Computed values

According to hybrid DFT (HSE06), RbTiCl3 [C2/m] has a calculated electronic band gap of 2.3 eV. At the r2SCAN+D3(BJ) level, MgS [P63mc] shows a calculated electronic band gap of 4.2 eV. At the hybrid DFT (HSE06) level, rhombohedral Cd₇HgS₇Se [R3m] (+2% [0001] uniaxial strain, lateral dimensions fixed) shows a calculated electronic band gap of 1.0 eV. According to hybrid DFT (HSE06), orthorhombic Li₂TlGaSe₄ [Aem2] has a calculated electronic band gap of 1.6 eV.